| Formula | Symmetry | System | Method | Remark | Result |
|---|---|---|---|---|---|
| Cs2HgGeSe4 | I-4 | - | HSE | - | cell volume per atom 35.2 Å³/atom |
| Y6Zn5Ge | Cmmm | - | r²SCAN | - | heat of formation -0.47 eV/atom |
| NiTaF6 | Fm-3m | - | PET-OMat-S (machine-learned potential) | doubtful: the cell is unstable against strain in DFT | compression modulus 42 GPa |
| CsTmZnSe3 | Cmcm | Tm on Zn's site | r2SCAN+rVV10 with HSE06 band edges | further charges may be stable | number of unpaired spins in the +1 charge state (4f electrons not counted) 0.00; number of unpaired spins in the 0 charge state (4f electrons not counted) 1 |
| C2HN3PbS | Pbca | - | r2SCAN+rVV10 | - | ∂Eg/∂p -149 meV/GPa; computed dE_g/d ln V 2.67 eV; computed aV (lowest direct gap) 2.71 eV; bulk modulus 17.9 GPa |
| CaAu6Zn2 | P6/mmm | - | r²SCAN | - | magnitude of the Zn quadrupole coupling constant 22.4 MHz; max. NQR freq. (Zn) 6.73 MHz |
| CuGePS | R3m | V_Ge center, in the growth that favours it most | r2SCAN with HSE06 band edges | - | ΔEf(q = 0) with the Fermi energy at the VBM 2.36 eV; ΔEf(q = -1) with the Fermi energy at the VBM 2.41 eV; ΔEf(q = -2) with the Fermi energy at the VBM 2.60 eV; ΔEf(q = -3) with the Fermi energy at the VBM 3.98 eV |
| RbScGeS3 | P21/m | - | HSE | - | computed minimum direct band gap 1.84 eV; computed band gap with SOC 1.78 eV |